DFT results

Ca3MgMnO6 in R-3c, 300 K / r2SCAN+U / cutoff frequency for 50% of the phonon heat transport 104 1/cm / cutoff frequency for 90% of the phonon heat transport 269 1/cm
GeSiSe3 in P-31m, 300 K / r2SCAN+rVV10 / cutoff frequency for 50% of the phonon heat transport 34 1/cm / cutoff frequency for 90% of the phonon heat transport 81 1/cm
HgReO4 in P21/c / r2SCAN and r2SCAN+rVV10 / maximum polar-mode LO frequency ω_LO 1001 1/cm
Zn2Si3O8 in P4332 / HSE / calculated E_gap 6.1 eV
La3Cr2N6 in I4/mmm, ferromagnetic configuration / GGA-PBEsol / E_form -1.2 eV/atom
Ta4W in I4/m / GGA-PBEsol / D_calc 17.50 g cm⁻³ / ΔE vs. competing phases 0 meV/atom / electronic density of states at the Fermi level N(E_F) 1.05 per eV per atom
SnCl2 in C2/m, neutral vacancy on the Sn sublattice (V_Sn) (5-fold site), 27-atom supercell, Cl-rich conditions / r²SCAN (remark: doubtful: it includes the strain energy of another functional's geometry) / defect formation enthalpy ΔH_f -2.7 eV
Pb2(HF2)F3 in Cmcm / r2SCAN+rVV10 / V/N 22 Å³/atom
CaLaMg2Ni in P4/mmm / r²SCAN / V_zz(Ca) 0.88 ×10²¹ V/m² / EFG asymmetry parameter η at the Ca site 0.00 / magnitude of the Ca quadrupole coupling constant 0.872 MHz / highest NQR transition frequency for Ca 0.187 MHz / V_zz(La) 6.10 ×10²¹ V/m² / EFG asymmetry parameter η at the La site 0.00
Cu3NiO5 in P63/mmc / r2SCAN+U / calculated E_gap 0.0 eV
Cs3RbMn2Cl9 in P-3m1 / r2SCAN+U+rVV10 / electronic density of states at the Fermi level N(E_F) 0.19 per eV per atom
AgAl2Se3I in Cm / MACE-MPA-0 (machine-learned potential) / E_form -0.7 eV/atom